Compound & Space group & System & Theory & Computed first bright exciton energy (based on the G0W0 gap) [eV] \\
\hline
KP2N3F2 & Pnc2 & gap: G0W0 & the Bethe-Salpeter equation (on r2SCAN's bands, from G0W0's gap) & 6.75 \\
Zn2Se4O9 & P-1 & gap: G0W0 & the Bethe-Salpeter equation (on r2SCAN's bands, from G0W0's gap) & 3.37 \\
K3 S4 Sb1 & I4̄3m, No. 217 & - & the Bethe-Salpeter equation (on r2SCAN's bands, from G0W0's gap) & 3.80 \\
Cs1 O4 Sn1 V1 & P3m1, No. 156 & gap: G0W0 & the Bethe-Salpeter equation (on r2SCAN's bands, from G0W0's gap) & 4.18 \\